First-principles data

diffusion Monte Carlo on cohesion (with LDA's fixed nodes) predicts that YSc(BO$_3$)$_2$ (space group R$\bar{3}$, No. 148) has a cohesive energy by diffusion Monte Carlo of 7.05 eV per atom.
diffusion Monte Carlo on cohesion (with LDA's fixed nodes) predicts that AlSbO4 (space group P-421m) has a cohesive energy by diffusion Monte Carlo of 5.34 eV per atom.
diffusion Monte Carlo on cohesion (with LDA's fixed nodes) predicts that ZrTiO4 (space group P2/c) has a cohesive energy by diffusion Monte Carlo of 7.02 eV per atom.
diffusion Monte Carlo on cohesion (with LDA's fixed nodes) gives Sr$_2$SeCl$_2$ (space group P$\bar{3}$m1, No. 164) a cohesive energy by diffusion Monte Carlo of 4.42 eV per atom.
diffusion Monte Carlo on cohesion (with LDA's fixed nodes) predicts that coesite (silicon(IV) oxide) has a cohesive energy by diffusion Monte Carlo of 6.50 eV per atom. Experimentally, it has a cohesive energy of 6.3685 eV per atom (coesite, 0 K).